First-principles data

Ba2IrRuSi2 in P-4m2, #115
functional: r²SCAN+rVV10
energy above hull: 0.0 meV/atom
cohesive energy: 5.46 eV/atom
states at Fermi level: 0.44 per eV per atom
unenhanced Sommerfeld coefficient: 6.24 mJ/(mol K²)
density: 6.21 g/cm³
formation energy with spin-orbit coupling: -0.718 eV/atom